Computed values

## LiRhSnO4 [Imma]
r2SCAN results
bulk modulus K: 117 GPa